DFT results

Within CHGNet 0.3.0 (machine-learned potential), a 2D form of Si7C (remark: doubtful: the cell and its end members may not have kept one structure) is found to have an energy of mixing from C and Si as such sheets of 205.1 meV/atom.